DFT results

Calculations on LiSr2GeN2 [P21/m] with the learned potential PET-MAD yield an energy above the crystal of the most stable alternative structure found, with both relaxed and evaluated by a machine-learned potential of 41 meV per atom.